Simulation summary

W2Si in I4/mcm, tetragonal by optB86b-vdW => unit-cell volume 174.0 Å³, number of formula units Z 4